{"compound": "UNiTlS₃", "space_group": "Cmcm", "method": "DFT (r2SCAN)", "magnetisation [T]": 0.083, "spin polarisation at Fermi level [%]": 100}
{"compound": "InNiRbBr₆", "space_group": "P312", "method": "r2SCAN+U+rVV10", "magnetisation [T]": 0.078}
{"compound": "Co2Ni5Pd4", "space_group": "C2/m", "method": "DFT (r2SCAN)", "magnetisation [T]": 0.79, "spin polarisation at Fermi level [%]": -70}
{"compound": "Eu₂KBr₆", "space_group": "P3̄1m", "method": "r2SCAN+rVV10", "magnetisation [T]": 0.45, "spin polarisation at Fermi level [%]": 100}